Calculated properties

With DFT (r2SCAN), we obtain for the B2 MnNi(1 1 0) surface (outermost layer MnNi, subsurface MnNi) an outward displacement of the outermost Mn atoms relative to the slab centre of 0.05 Å and an outward displacement of the outermost Ni atoms relative to the slab centre of -0.17 Å. With SevenNet-l3i5 (machine-learned potential), we obtain for Hg5ZnSe5Te (No. 25) a volume per atom of 30.6 Å^3/atom. Calculations on AgCuTiTe3 (No. 12) with HSE06+SOC yield an intrinsic Seebeck coefficient along the least conductive principal axis at room temperature of 142 μV/K, an intrinsic Seebeck coefficient along the least conductive principal axis at 600 K of 73 μV/K and an intrinsic Seebeck coefficient along the least conductive principal axis at 900 K of 53 μV/K. With PBEsol+SOC, we obtain for Cu4MnSe4 (No. 121) (at 16 GPa) a total magnetic moment per atom of 0.33 μB/atom. Calculations on the baddeleyite-type HfO2(−111)–K(110) interface with r²SCAN+rVV10 with HSE06 band edges yield a Schottky barrier Φ_n of 0.68 eV. With r²SCAN+rVV10, we obtain for C7H6AgF3N2O2 (No. 2) a hull distance of 250 meV/atom, a cohesive energy per atom of 4.81 eV/atom and a density ρ of 2.45 g/cm^3. With r²SCAN+rVV10 with HSE06 band edges, we obtain for S-site P (P_S) in stibnite Sb2S3 (No. 62) (site 4c at 0.38 0.25 0.56, in the growth that favours it most) an E_f(q = +3, E_F = E_VBM) of -1.40 eV, an E_f(q = +2, E_F = E_VBM) of -0.12 eV, an E_f(q = +1, E_F = E_VBM) of -0.05 eV, an E_f(q = 0, E_F = E_VBM) of 1.19 eV and an E_f(q = -1, E_F = E_VBM) of 1.62 eV. Calculations on Zr2NbSn (No. 123) with DFT (r2SCAN) yield a L* of 78, an a* value of -2, a CIELAB b* of -1 and a C*_ab of 2. With DFT (r2SCAN), we obtain for ReAl2Si (P42/mnm) a density ρ of 6.30 g/cm^3, a decomposition energy ΔE_d (compound minus competing phases) of 168 meV/atom and a cohesive energy per atom of 5.08 eV/atom. Calculations on ZnTiNb2O8 (No. 3) with DFT (r2SCAN) yield a shear modulus of elasticity of 63.3 GPa, a Young's modulus E of 169 GPa, a ν of 0.34, a density ρ of 5.35 g/cm^3, a modulus of hydrostatic compression of 171 GPa and a universal anisotropy factor A_U of 0.52. Calculations on RhPd5 (Cmmm) with DFT (r2SCAN) yield an absorptive part of the interband relative permittivity at 3 eV of 10 and an absorptive part of the interband relative permittivity at 5 eV of 4.9. Calculations on Mg-site Ca (Ca_Mg) in SrMgTiPt2 (No. 119) (1 in 5) with OFR2 (remark: doubtful: it includes the strain energy of another functional's geometry) yield a substitution energy E_sub of 0.74 eV.